{"formula": "Pd3Sn", "sg": "P63/mmc", "xc": "r2SCAN", "volume of the conventional unit cell (8 atoms) [Å³]": 128.7, "volume per atom [Å³]": 16.08}
{"formula": "CsCuPTeSe2", "sg": "P21/c, no. 14", "xc": "r2SCAN", "volume of the conventional unit cell [Å³]": 766.6, "number of atoms in the cell": 24}
{"formula": "Ba2YScS5", "sg": "Cmc21, no. 36", "xc": "r2SCAN+rVV10", "volume of the conventional unit cell (36 atoms) [Å³]": 936.0}
{"formula": "RuNiMgGa", "sg": "F-43m, no. 216", "xc": "LAK", "volume of the conventional unit cell [Å³]": 219.7, "number of atoms in the cell": 16, "volume per atom [Å³]": 13.73}